Calculated properties

BaV3O8 in P21/m, at 300 K by r2SCAN+U -> size of cubic forces relative to harmonic forces in per cent for classical thermal motion 15
PtCdSr3O6 in R-3c, at 300 K by r²SCAN -> size of cubic forces relative to harmonic forces in per cent for classical thermal motion 16, percent of heat-carrying phonon scattering due to four-phonon processes 5, percentage of lattice thermal conductivity from wave-like tunnelling 9
Zn2Ga2O5 in R3m, at 300 K by r²SCAN -> size of cubic forces relative to harmonic forces in per cent for classical thermal motion 16, percent of heat-carrying phonon scattering due to four-phonon processes 7, percentage of lattice thermal conductivity from wave-like tunnelling 4
RuFeSr4O8 in Cmmm, at 600 K by r2SCAN+U -> size of cubic forces relative to harmonic forces in per cent for classical thermal motion 21, percent of heat-carrying phonon scattering due to four-phonon processes 22, percentage of lattice thermal conductivity from wave-like tunnelling 27
AlGaMgTe2Se2 in P1, at 300 K by r2SCAN+rVV10 -> size of cubic forces relative to harmonic forces in per cent for classical thermal motion 19, percent of heat-carrying phonon scattering due to four-phonon processes 8, percentage of lattice thermal conductivity from wave-like tunnelling 1
CsDyS2 in R-3m, at 600 K by r2SCAN+rVV10 -> size of cubic forces relative to harmonic forces in per cent for classical thermal motion 29, percent of heat-carrying phonon scattering due to four-phonon processes 21, percentage of lattice thermal conductivity from wave-like tunnelling 5
WMnMg2O6 in R3, at 300 K by r2SCAN+U -> size of cubic forces relative to harmonic forces in per cent for classical thermal motion 16, percent of heat-carrying phonon scattering due to four-phonon processes 5, percentage of lattice thermal conductivity from wave-like tunnelling 5
VCs2F4 in I4/mmm, at 300 K by r2SCAN+U -> size of cubic forces relative to harmonic forces in per cent for classical thermal motion 25, percent of heat-carrying phonon scattering due to four-phonon processes 9, percentage of lattice thermal conductivity from wave-like tunnelling 7
Ti4GeSi3 in P21/m, at 300 K by r²SCAN -> size of cubic forces relative to harmonic forces in per cent for classical thermal motion 13, percent of heat-carrying phonon scattering due to four-phonon processes 2, percentage of lattice thermal conductivity from wave-like tunnelling 1
In2AlAs3 in I-4m2, at 300 K by r2SCAN+rVV10 -> size of cubic forces relative to harmonic forces in per cent for classical thermal motion 17, percent of heat-carrying phonon scattering due to four-phonon processes 15, percentage of lattice thermal conductivity from wave-like tunnelling 0.00
Sc2MnNiO6 in P21/c, at 300 K by r2SCAN+U -> size of cubic forces relative to harmonic forces in per cent for classical thermal motion 14, percent of heat-carrying phonon scattering due to four-phonon processes 14, percentage of lattice thermal conductivity from wave-like tunnelling 15
GaScBa2Se5 in Cmc21, at 300 K by r2SCAN+rVV10 -> size of cubic forces relative to harmonic forces in per cent for classical thermal motion 20, percent of heat-carrying phonon scattering due to four-phonon processes 7, percentage of lattice thermal conductivity from wave-like tunnelling 7
CoHfF6 in R-3, at 300 K by r2SCAN+U -> size of cubic forces relative to harmonic forces in per cent for classical thermal motion 20, percent of heat-carrying phonon scattering due to four-phonon processes 19, percentage of lattice thermal conductivity from wave-like tunnelling 11
rhombohedral MnCoLa2O6, at 600 K by r2SCAN+U -> size of cubic forces relative to harmonic forces in per cent for classical thermal motion 20, percent of heat-carrying phonon scattering due to four-phonon processes 28, percentage of lattice thermal conductivity from wave-like tunnelling 42
Ba2IrO4 in I41/acd, at 300 K by r²SCAN -> size of cubic forces relative to harmonic forces in per cent for classical thermal motion 19, percent of heat-carrying phonon scattering due to four-phonon processes 21
SnGeSe2 in Pmn21, at 600 K by r2SCAN+rVV10 -> size of cubic forces relative to harmonic forces in per cent for classical thermal motion 30, percent of heat-carrying phonon scattering due to four-phonon processes 23, percentage of lattice thermal conductivity from wave-like tunnelling 10